DFT results

FeGeNSr2 in P2_1/m by r²SCAN → strontium 4d density of states at the Fermi energy per eV per strontium atom 0.094, iron 3d density of states at the Fermi energy per eV per iron atom 0.18, germanium 4s density of states at the Fermi energy per eV per germanium atom 0.010, germanium 4p density of states at the Fermi energy per eV per germanium atom 0.30, nitrogen 2p density of states at the Fermi energy per eV per nitrogen atom 0.13